Calculated properties

Within GGA-PBE, indium metal (In) (space group #194) is found to have a unit cell volume (4 atoms) of 111.3 Å³.
Within r²SCAN, Cd4Pd5Mn (space group #123) is found to have a unit cell volume of 165.0 Å³ and a number of formula units Z of 1.
Within LDA, BaN2 (space group I4/mmm) is found to have a unit cell volume of 104.4 Å³ and a number of formula units Z of 2.
zincblende strontium monoxide was studied in GGA-PBEsol, where its unit cell volume (Z = 4) equals 170.0 Å³.